Calculated properties

Calculations on monoclinic TaTi3Si4 [Pm] with WC yield a cell volume V of 117.8 Å³ and a number of formula units Z of 1.
Calculations on fct iron platinum with PET-OMat-S (machine-learned potential) yield a cell volume V (Z = 1) of 26.02 Å³.
Calculations on cubic La2TiNiS6 [Fm-3m] with PBEsol yield a cell volume V (40 atoms) of 765.4 Å³.
With r²SCAN, we obtain for monoclinic Li2CdThTe4 [P2/m] a cell volume V of 235.2 Å³ and a number of atoms in the cell of 8.
Calculations on trigonal Y6MgSi2Se14 [P3] with r²SCAN yield a cell volume V of 552.9 Å³ and a number of atoms in the cell of 23.
Calculations on triclinic Nb2TiSnS8 [P-1] with rVV10 yield a cell volume V (Z = 1) of 257.0 Å³.
Calculations on tetragonal Li6SnWS8 [P-42m] with PBEsol yield a cell volume V of 436.2 Å³ and a number of formula units Z of 1.
Calculations on orthorhombic Zr2Ni2Sn [Cmmm] with HISS yield a cell volume V (Z = 2) of 172.9 Å³.
Calculations on Ba3SrCu2O4Se2 [I4mm] with HSE06 yield a cell volume V of 468.2 Å³, a number of formula units Z of 2 and a volume per atom of 19.51 Å³.
With PBE, we obtain for rhombohedral ZrTaC2 [R-3m] a cell volume V (hexagonal axes) of 144.2 Å³ and a number of atoms in the cell of 12.
With HSE06, we obtain for tetragonal Cu2BeTiTe4 [P-42m] a cell volume V of 209.8 Å³, a number of atoms in the cell of 8 and a volume per atom of 26.23 Å³.
Calculations on tetragonal Ni4FeO5 [I4/m] with r2SCAN+U yield a cell volume V of 187.2 Å³ and a number of atoms in the cell of 20.
Calculations on orthorhombic CsZnCrF6 [Imma] with PBE+U yield a cell volume V of 590.0 Å³ and a number of formula units Z of 4.
Calculations on hexagonal Ta4GaSiN2 [P-6m2] with r²SCAN yield a cell volume V (Z = 1) of 107.3 Å³ and a volume per atom of 13.41 Å³.
Calculations on monoclinic BiTaO4 (bismuth orthotantalate) [Cm] with r2SCAN+D3(BJ) yield a cell volume V of 181.3 Å³ and a number of formula units Z of 2.
With r²SCAN, we obtain for monoclinic Na4Pd(PO4)2 [C2/m] a cell volume V (30 atoms) of 387.0 Å³.
With r²SCAN, we obtain for tetragonal NiPdCu6 [P4/mmm] a cell volume V (Z = 1) of 94.08 Å³.
Calculations on monoclinic Na2MnSnTe4 [C2] with r2SCAN+rVV10 yield a cell volume V of 519.5 Å³ and a number of formula units Z of 2.
With r²SCAN, we obtain for trigonal TiPd3Zn2 [P-3m1] a cell volume V of 86.82 Å³, a number of formula units Z of 1 and a volume per atom of 14.47 Å³.
With SevenNet-0 (machine-learned potential), we obtain for rhombohedral MgCd3ZnTe5 [R3m] a cell volume V (hexagonal axes) of 1038 Å³ and a number of formula units Z of 3.
Calculations on hexagonal UPt2Sn [P6_3/mmc] with PBEsol yield a cell volume V of 168.7 Å³ and a number of atoms in the cell of 8.
With r²SCAN, we obtain for tetragonal Ca2MgRh5Si2 [P4/mbm] a cell volume V of 326.2 Å³ and a number of atoms in the cell of 20.
With MEAM (force field), we obtain for orthorhombic MnFeCo2Ni4 [Pmm2] a cell volume V (8 atoms) of 90.19 Å³.
With PBEsol, we obtain for Ta2Rh [I4/mcm] a cell volume V (Z = 4) of 200.5 Å³.
Calculations on orthorhombic CaTiVO5 [Pmn2_1] with r²SCAN yield a cell volume V (16 atoms) of 202.1 Å³.
With BEEF-vdW, we obtain for cubic PdIn [Pm-3m] a cell volume V of 37.10 Å³, a number of atoms in the cell of 2 and a volume per atom of 18.55 Å³.
Calculations on triclinic AlTiW2O8 [P-1] with r2SCAN+U yield a cell volume V (24 atoms) of 251.8 Å³.
With r²SCAN, we obtain for ZrSiP [P4/nmm] a cell volume V of 103.2 Å³ and a number of formula units Z of 2.
With PBEsol, we obtain for monoclinic KBiO2 [C2/c] a cell volume V of 300.1 Å³ and a number of atoms in the cell of 16.
Calculations on HfN [F-43m] with PW91 yield a cell volume V (Z = 4) of 118.3 Å³ and a volume per atom of 14.79 Å³.
With r²SCAN, we obtain for HfZrO4 [P-4m2] a cell volume V of 67.20 Å³, a number of atoms in the cell of 6 and a volume per atom of 11.20 Å³.
With r²SCAN, we obtain for tetragonal ZrNi4Si2 [P4_2/mnm] a cell volume V (14 atoms) of 174.6 Å³.